DFT results

BaHf₂O₅ [C2/m], hydrogen at an interstitial site (Hᵢ)
functional: DD-RSH-CAM
transition level ε(+1/-1) measured from the VBM: 4.85 eV
transition level ε(+1/-1) measured down from the CBM: 1.65 eV

bixbyite dysprosia, tungsten at an interstitial site (Wᵢ)
functional: DD-RSH-CAM
remark: further charges may be stable; 4f levels left out
transition level ε(+3/+2) measured from the VBM: 4.26 eV
transition level ε(+3/+2) measured down from the CBM: 2.65 eV
transition level ε(+2/+1) measured from the VBM: 4.48 eV
transition level ε(+2/+1) measured down from the CBM: 2.43 eV
transition level ε(+1/0) measured from the VBM: 5.35 eV
transition level ε(+1/0) measured down from the CBM: 1.56 eV

ordered Hf₀.₅Zr₀.₅O₂ [Pc], tungsten at the hafnium position next to a vacant oxygen site (W_Hf–Va_O), ordered mixed crystal
functional: r²SCAN
remark: some electrons of W_Hf–v_O(-3) may be the host's own
transition level ε(-2/-3) measured from the VBM: 4.08 eV

Au(SeO₃)Cl [P-1], chlorine-on-oxygen antisite defect (Cl_O), on the 2i (0.34, 0.65, 0.05) site
functional: HSE
remark: further charges may be stable
transition level ε(+1/0) measured from the VBM: 2.01 eV
transition level ε(+1/0) measured down from the CBM: 0.75 eV

Ge5Si11 [Cm], interstitial H
functional: HSE
transition level ε(+1/-1) measured from the VBM: 0.63 eV
transition level ε(+1/-1) measured down from the CBM: 0.42 eV

K3VO3S [P21/m], V vacancy
functional: HSE
remark: further charges may be stable
transition level ε(+1/0) measured from the VBM: 3.34 eV
transition level ε(+1/0) measured down from the CBM: 1.00 eV

La₃BO₃N₂ [Pnma], sulfur at the nitrogen position (S_N), Wyck. 4c, x/a = 0.23, y/b = 0.25, z/c = 0.53
functional: HSE
transition level ε(+1/0) measured from the VBM: 2.13 eV
transition level ε(+1/0) measured down from the CBM: 0.01 eV

HfSe₃ (hafnium triselenide) [P2₁/m], hydrogen at an interstitial site (Hᵢ)
functional: HSE
transition level ε(+1/0) measured from the VBM: 0.68 eV
transition level ε(+1/0) measured down from the CBM: 0.26 eV